Computed values

V4CrMn5 (space group P4/mmm) was studied in r²SCAN, where its electric field gradient (EFG) V_zz at chromium nuclei equals -1.69 ×10²¹ V/m², its η_Q(Cr) equals 0.00, its abs(C_Q) for Cr equals 6.14 MHz and its highest NQR transition frequency for Cr equals 3.07 MHz.
Within r²SCAN, Y2MgPt3Ge4 (space group P-4m2) is found to have an electric field gradient (EFG) V_zz at yttrium nuclei of 4.99 ×10²¹ V/m², a η_Q(Y) of 0.22, an electric field gradient (EFG) V_zz at magnesium nuclei of -0.30 ×10²¹ V/m², a η_Q(Mg) of 0.00, an abs(C_Q) for Mg of 1.45 MHz and a highest NQR transition frequency for Mg of 0.436 MHz.
Within r²SCAN, LiAcUO5 (space group C2/c) is found to have an electric field gradient (EFG) V_zz at lithium nuclei of 0.09 ×10²¹ V/m², a η_Q(Li) of 0.39, an abs(C_Q) for Li of 0.087 MHz, a highest NQR transition frequency for Li of 0.045 MHz, an electric field gradient (EFG) V_zz at actinium nuclei of 65.2 ×10²¹ V/m² and a η_Q(Ac) of 0.02.
Within r²SCAN, La2RuRhB2N2 (space group P-4m2) is found to have an electric field gradient (EFG) V_zz at lanthanum nuclei of -6.91 ×10²¹ V/m², a η_Q(La) of 0.04, an abs(C_Q) for La of 34.4 MHz, a highest NQR transition frequency for La of 7.37 MHz, an electric field gradient (EFG) V_zz at ruthenium nuclei of 12.6 ×10²¹ V/m² and a η_Q(Ru) of 0.00.
KNaPrTaO5 (space group P4/nmm) was studied in r²SCAN, where its electric field gradient (EFG) V_zz at potassium nuclei equals 1.77 ×10²¹ V/m², its η_Q(K) equals 0.00, its abs(C_Q) for K equals 2.59 MHz, its highest NQR transition frequency for K equals 1.29 MHz, its electric field gradient (EFG) V_zz at sodium nuclei equals 0.64 ×10²¹ V/m² and its η_Q(Na) equals 0.00.
Within r²SCAN, Fr2PaF6 (space group P-3m1) is found to have an electric field gradient (EFG) V_zz at francium nuclei of -9.04 ×10²¹ V/m², a η_Q(Fr) of 0.00, an electric field gradient (EFG) V_zz at fluorine nuclei of 1.14 ×10²¹ V/m² and a η_Q(F) of 0.44.
Ag2SnTeO6 (space group C2/m) was studied in r²SCAN, where its electric field gradient (EFG) V_zz at silver nuclei equals -4.53 ×10²¹ V/m², its η_Q(Ag) equals 0.45, its electric field gradient (EFG) V_zz at tin nuclei equals -0.70 ×10²¹ V/m², its η_Q(Sn) equals 0.81, its electric field gradient (EFG) V_zz at tellurium nuclei equals 1.27 ×10²¹ V/m² and its η_Q(Te) equals 0.87.
PdAuGa3 (space group Immm) was studied in r²SCAN, where its electric field gradient (EFG) V_zz at palladium nuclei equals 1.27 ×10²¹ V/m², its η_Q(Pd) equals 0.20, its abs(C_Q) for Pd equals 20.2 MHz and its highest NQR transition frequency for Pd equals 6.02 MHz.
Pu2MnSi2 (space group C2/m) was studied in r²SCAN, where its electric field gradient (EFG) V_zz at manganese nuclei equals -1.26 ×10²¹ V/m², its η_Q(Mn) equals 0.23, its abs(C_Q) for Mn equals 10.1 MHz and its highest NQR transition frequency for Mn equals 2.99 MHz.
Within r²SCAN, CaNiAs2 (space group P4/nmm) is found to have an electric field gradient (EFG) V_zz at calcium nuclei of -0.70 ×10²¹ V/m², a η_Q(Ca) of 0.00, an abs(C_Q) for Ca of 0.690 MHz, a highest NQR transition frequency for Ca of 0.148 MHz, an electric field gradient (EFG) V_zz at nickel nuclei of 1.77 ×10²¹ V/m² and a η_Q(Ni) of 0.00.
Within r²SCAN, LiInGe2O6 (space group C2/c) is found to have an electric field gradient (EFG) V_zz at lithium nuclei of -0.23 ×10²¹ V/m², a η_Q(Li) of 0.37, an abs(C_Q) for Li of 0.225 MHz, a highest NQR transition frequency for Li of 0.115 MHz, an electric field gradient (EFG) V_zz at indium nuclei of -4.31 ×10²¹ V/m² and a η_Q(In) of 0.65.
Within r²SCAN, SrGa2Si2O8 (space group C2/c) is found to have an electric field gradient (EFG) V_zz at strontium nuclei of -6.21 ×10²¹ V/m², a η_Q(Sr) of 0.24, an abs(C_Q) for Sr of 45.8 MHz and a highest NQR transition frequency for Sr of 7.60 MHz.
LaMgTl (space group P-62m) was studied in r²SCAN, where its electric field gradient (EFG) V_zz at lanthanum nuclei equals 10.4 ×10²¹ V/m², its η_Q(La) equals 0.70, its abs(C_Q) for La equals 51.9 MHz, its highest NQR transition frequency for La equals 10.5 MHz, its electric field gradient (EFG) V_zz at magnesium nuclei equals -0.41 ×10²¹ V/m² and its η_Q(Mg) equals 0.12.
TlNiNpS3 (space group P21/m) was studied in r²SCAN, where its electric field gradient (EFG) V_zz at thallium nuclei equals -3.35 ×10²¹ V/m², its η_Q(Tl) equals 0.57, its electric field gradient (EFG) V_zz at nickel nuclei equals -5.40 ×10²¹ V/m², its η_Q(Ni) equals 0.45, its abs(C_Q) for Ni equals 21.1 MHz and its highest NQR transition frequency for Ni equals 10.9 MHz.
Within r²SCAN, Ca2LaMg (space group P4mm) is found to have an electric field gradient (EFG) V_zz at lanthanum nuclei of 0.37 ×10²¹ V/m², a η_Q(La) of 0.00, an abs(C_Q) for La of 1.85 MHz, a highest NQR transition frequency for La of 0.396 MHz, an electric field gradient (EFG) V_zz at magnesium nuclei of 0.34 ×10²¹ V/m² and a η_Q(Mg) of 0.00.
BaNiAl4 (space group Cmcm) was studied in r²SCAN, where its electric field gradient (EFG) V_zz at barium nuclei equals 6.96 ×10²¹ V/m², its η_Q(Ba) equals 0.60, its abs(C_Q) for Ba equals 39.7 MHz, its highest NQR transition frequency for Ba equals 21.0 MHz, its electric field gradient (EFG) V_zz at nickel nuclei equals -1.17 ×10²¹ V/m² and its η_Q(Ni) equals 0.20.
NiZn8Ga2 (space group C2/m) was studied in r²SCAN, where its electric field gradient (EFG) V_zz at nickel nuclei equals 1.41 ×10²¹ V/m², its η_Q(Ni) equals 0.65, its abs(C_Q) for Ni equals 5.53 MHz, its highest NQR transition frequency for Ni equals 2.95 MHz, its electric field gradient (EFG) V_zz at gallium nuclei equals 2.22 ×10²¹ V/m² and its η_Q(Ga) equals 0.07.
Within r²SCAN, Ti6RhZn5 (space group Immm) is found to have an electric field gradient (EFG) V_zz at rhodium nuclei of 1.52 ×10²¹ V/m² and a η_Q(Rh) of 0.18.
Within r2SCAN+U, Cr2PaTiO8 (space group I-4m2) is found to have an electric field gradient (EFG) V_zz at titanium nuclei of 0.38 ×10²¹ V/m², a η_Q(Ti) of 0.00, an abs(C_Q) for Ti of 2.24 MHz and a highest NQR transition frequency for Ti of 0.480 MHz.
NiCo2Mn3(PO4)6 (space group P1) was studied in r2SCAN+U, where its electric field gradient (EFG) V_zz at nickel nuclei equals 0.56 ×10²¹ V/m², its η_Q(Ni) equals 0.08, its abs(C_Q) for Ni equals 2.18 MHz and its highest NQR transition frequency for Ni equals 1.09 MHz.
Within r2SCAN+rVV10, Ac4N2Te2S (space group C2/m) is found to have an electric field gradient (EFG) V_zz at sulfur nuclei of -1.74 ×10²¹ V/m², a η_Q(S) of 0.47, an abs(C_Q) for S of 2.92 MHz and a highest NQR transition frequency for S of 1.52 MHz.
CaRu(BO3)2 (space group R-3) was studied in r²SCAN, where its electric field gradient (EFG) V_zz at oxygen nuclei equals 7.90 ×10²¹ V/m², its η_Q(O) equals 0.94, its abs(C_Q) for O equals 4.89 MHz and its highest NQR transition frequency for O equals 1.31 MHz.
VPt8Ga2 (space group C2/m) was studied in r²SCAN, where its electric field gradient (EFG) V_zz at vanadium nuclei equals -1.87 ×10²¹ V/m², its η_Q(V) equals 0.20, its abs(C_Q) for V equals 2.35 MHz, its highest NQR transition frequency for V equals 0.501 MHz, its electric field gradient (EFG) V_zz at gallium nuclei equals -4.52 ×10²¹ V/m² and its η_Q(Ga) equals 0.53.
LaMn2SiC (space group Cmcm) was studied in r²SCAN, where its electric field gradient (EFG) V_zz at lanthanum nuclei equals -7.15 ×10²¹ V/m², its η_Q(La) equals 0.09, its abs(C_Q) for La equals 35.6 MHz, its highest NQR transition frequency for La equals 7.62 MHz, its electric field gradient (EFG) V_zz at manganese nuclei equals 3.68 ×10²¹ V/m² and its η_Q(Mn) equals 0.52.
KCaPuF6 (space group P-31c) was studied in r2SCAN+U, where its electric field gradient (EFG) V_zz at potassium nuclei equals 1.12 ×10²¹ V/m², its η_Q(K) equals 0.19, its abs(C_Q) for K equals 1.63 MHz, its highest NQR transition frequency for K equals 0.822 MHz, its electric field gradient (EFG) V_zz at calcium nuclei equals 2.80 ×10²¹ V/m² and its η_Q(Ca) equals 0.05.
Within r²SCAN, Nb2Mn3Pt (space group R-3m) is found to have an electric field gradient (EFG) V_zz at niobium nuclei of -2.43 ×10²¹ V/m², a η_Q(Nb) of 0.21, an abs(C_Q) for Nb of 18.8 MHz, a highest NQR transition frequency for Nb of 3.13 MHz, an electric field gradient (EFG) V_zz at manganese nuclei of -2.56 ×10²¹ V/m² and a η_Q(Mn) of 0.22.
C10H6CuN4NiS4 (space group P42/mmc) was studied in r2SCAN+rVV10, where its electric field gradient (EFG) V_zz at copper nuclei equals -2.59 ×10²¹ V/m², its η_Q(Cu) equals 0.00, its abs(C_Q) for Cu equals 13.8 MHz, its highest NQR transition frequency for Cu equals 6.89 MHz, its electric field gradient (EFG) V_zz at nickel nuclei equals -16.5 ×10²¹ V/m² and its η_Q(Ni) equals 0.24.
TlScP2S6 (space group Fdd2) was studied in r2SCAN+rVV10, where its electric field gradient (EFG) V_zz at thallium nuclei equals -8.39 ×10²¹ V/m², its η_Q(Tl) equals 0.15, its electric field gradient (EFG) V_zz at scandium nuclei equals -0.96 ×10²¹ V/m², its η_Q(Sc) equals 0.79, its abs(C_Q) for Sc equals 5.13 MHz and its highest NQR transition frequency for Sc equals 1.03 MHz.
Within r2SCAN+rVV10, BaCaMgSe3 (space group Cmcm) is found to have an electric field gradient (EFG) V_zz at barium nuclei of -2.96 ×10²¹ V/m², a η_Q(Ba) of 0.31, an abs(C_Q) for Ba of 16.9 MHz, a highest NQR transition frequency for Ba of 8.59 MHz, an electric field gradient (EFG) V_zz at calcium nuclei of -0.27 ×10²¹ V/m² and a η_Q(Ca) of 0.91.
Within r²SCAN, ScNi2Ga (space group P63/mmc) is found to have an electric field gradient (EFG) V_zz at scandium nuclei of -2.47 ×10²¹ V/m², a η_Q(Sc) of 0.00, an abs(C_Q) for Sc of 13.2 MHz, a highest NQR transition frequency for Sc of 2.82 MHz, an electric field gradient (EFG) V_zz at nickel nuclei of -2.31 ×10²¹ V/m² and a η_Q(Ni) of 0.00.
Ca2Ni3PtGe4 (space group P-4m2) was studied in r²SCAN, where its electric field gradient (EFG) V_zz at calcium nuclei equals 0.67 ×10²¹ V/m², its η_Q(Ca) equals 0.18, its abs(C_Q) for Ca equals 0.665 MHz and its highest NQR transition frequency for Ca equals 0.142 MHz.
FePS (space group P21/c) was studied in r²SCAN, where its electric field gradient (EFG) V_zz at iron nuclei equals -6.47 ×10²¹ V/m², its η_Q(Fe) equals 0.24, its electric field gradient (EFG) V_zz at phosphorus nuclei equals 10.1 ×10²¹ V/m², its η_Q(P) equals 0.22, its electric field gradient (EFG) V_zz at sulfur nuclei equals -6.25 ×10²¹ V/m² and its η_Q(S) equals 0.59.